cubic MnCr2Te4 (Fd-3m) / r²SCAN+rVV10 / Fermi-level density of states g(EF) in the presence of SOC: 0.11 per eV per atom
MgFeSb6 (C2/m) / r²SCAN+rVV10 / Fermi-level density of states g(EF) in the presence of SOC: 0.35 per eV per atom
monoclinic Ba3Pt4In2 (C2/m) / r2SCAN meta-GGA / Fermi-level density of states g(EF) in the presence of SOC: 0.37 per eV per atom
monoclinic Sr4Ir2In3 (C2/m) / r2SCAN meta-GGA / Fermi-level density of states g(EF) in the presence of SOC: 0.57 per eV per atom